Mg(NO3)2 (Pa-3), electrons
functional: HSE06 + spin-orbit coupling
remark: The electrons are so heavy that they may hop rather than move in bands, which the calculation assumes
Seebeck coefficient at 600 K (doping 1e+18 per cm³): -879 μV/K
Seebeck coefficient at 600 K (doping 1e+19 per cm³): -680 μV/K
Seebeck coefficient at 600 K (doping 1e+20 per cm³): -482 μV/K
Seebeck coefficient at 600 K (doping 1e+21 per cm³): -282 μV/K

Ga4Se3S (P63mc), -2.4% biaxial strain in the (0001) plane
functional: r²SCAN+D3(BJ)
lowest optical phonon at the zone centre (negative if imaginary): 12.19 cm⁻¹

Hg2SSe (I-42d)
functional: HSE06 hybrid DFT
energy of formation: -0.28 eV/atom

La2Cd2AsPO2 (P4mm)
functional: r2SCAN meta-GGA
electrons per atom (filled shells, O 2p): 4.7
band centre from the valence band top (filled shells, O 2p): -3.64 eV

BaRuSnP (P4/nmm)
functional: r²SCAN+rVV10
colour CIELAB (L*): 73
colour CIELAB (a*): 3
colour CIELAB (b*): 4
colour CIELAB (C*): 6

La3Mg (P4/mmm)
functional: r2SCAN meta-GGA
field gradient's asymmetry (Mg): 0.00

KTi2VSb5 (Cmmm)
functional: r²SCAN+rVV10
density: 5.48 g/cm³
energy above competing phases: 41 meV/atom
cohesive energy: 3.72 eV/atom
states at Fermi level: 0.44 per eV per atom

LaPt4Sn12 (Im-3)
functional: r2SCAN meta-GGA
electrons per atom (filled shells, La 5d): 2.1
band centre from the Fermi level (filled shells, La 5d): -2.28 eV
electrons per atom (filled shells, La 4f): 0.2
band centre from the Fermi level (filled shells, La 4f): -1.09 eV
electrons per atom (filled shells, Pt 5d): 9.0
band centre from the Fermi level (filled shells, Pt 5d): -3.67 eV

SnGeS2 (Pmc21), at 600 K
functional: r²SCAN+rVV10
median speed (heat carriers along the best direction): 1.5 km/s
median lifetime (heat carriers along the best direction): 3.0 ps

beta-silicon nitride, Hf_Si-B_Si
functional: PBE0
remark: some electrons of B_Si–Hf_Si(-2) may be the host's own
transition level above valence band (-1/-2): 5.55 eV

NaY3F10 (Fm-3m)
functional: r2SCAN meta-GGA
electron density of states mass: 0.79 m_e
effective density of conduction states at 300 K: 1.8e+19 per cm³
distance to the next conduction band: 1.26 eV
hole mass: 19 m_e
hole density of states mass: 23 m_e
effective density of valence states at 300 K: 2.7e+21 per cm³

RbLiScF5 (C2/c)
functional: r²SCAN + spin-orbit coupling
valence spin splitting: 0.00 meV
valence spin splitting coefficient α: 0.00 eV Å
conduction spin splitting: 0.00 meV
conduction spin splitting coefficient α: 0.00 eV Å